{"formula": "monoclinic KNaCoBr4 (potassium sodium cobalt bromide)", "sg": "P21/m", "xc": "r2SCAN+U+rVV10", "energy offset ΔE to the next same-spin valence band [eV]": 0.00}